Q: What does SCAN give for N2NbRu [P4/mmm, tetragonal]?
A: The unit-cell volume (Z = 1) is 41.79 Å³.

Q: What does r2SCAN meta-GGA give for Y3Pd3Zn2Cd [Amm2]?
A: The cell volume is 364.3 Å³, the number of atoms in the cell is 18 and the volume per atom is 20.24 Å³.

Q: What does r2SCAN meta-GGA give for Cr2GaGe [P-4m2]?
A: The unit cell volume is 1094 Å³, the number of formula units Z is 18 and the volume per atom is 15.19 Å³.

Q: What does DFT (PBEsol) give for rhombohedral germanium selenide [R3m, rhombohedral]?
A: The volume of the conventional unit cell (hexagonal axes, Z = 3) is 131.3 Å³ and the volume per atom is 21.88 Å³.

Task: estimate the MACE-MPA-0 (machine-learned potential) result for Fe4RuZr5 [P4/mmm, tetragonal].
Answer: cell volume (Z = 1) 163.3 Å³

Task: estimate the r2SCAN+rVV10 result for BiErO3 [R3c, rhombohedral].
Answer: unit cell volume (hexagonal axes) 453.9 Å³ and number of formula units Z 6

Q: What does DFT (PBEsol) give for B2CoPt [Amm2, orthorhombic]?
A: The unit cell volume (8 atoms) is 73.42 Å³.

Task: estimate the r2SCAN+U result for F6K4Ni [R-3c, rhombohedral].
Answer: unit cell volume (hexagonal axes, 66 atoms) 1076 Å³

Task: estimate the DFT (PBEsol) result for CuFr5O2Po [P4/mmm, tetragonal].
Answer: cell volume V 350.3 Å³ and number of atoms in the cell 9

Task: estimate the r2SCAN+D3(BJ)-ATM result for 3R-molybdenum disulfide.
Answer: cell volume (hexagonal axes, Z = 3) 163.0 Å³

Task: estimate the MACE-MPA-0 (machine-learned potential) result for AsLu8PS4 [Amm2, orthorhombic].
Answer: unit cell volume (28 atoms) 607.5 Å³

Q: What does r2SCAN meta-GGA give for AgCa2Cu3Ni6 [Imm2, orthorhombic]?
A: The conventional cell volume is 344.4 Å³ and the number of atoms in the cell is 24.

Q: What does DFT-LDA give for GaGeHSr [P3m1, trigonal]?
A: The volume of the unit cell is 72.35 Å³ and the number of atoms in the cell is 4.

Q: What does r2SCAN+rVV10 give for Bi3In3Zr10 [P-62m, hexagonal]?
A: The unit cell volume (Z = 1) is 369.3 Å³.

Task: estimate the DFT-LDA result for Al8As7Sb [P-4m2].
Answer: unit-cell volume 371.5 Å³, number of formula units Z 1 and volume per atom 23.22 Å³

Task: estimate the DFT (PBEsol) result for hexagonal close-packed ruthenium.
Answer: cell volume 26.63 Å³, number of atoms in the cell 2 and volume per atom 13.32 Å³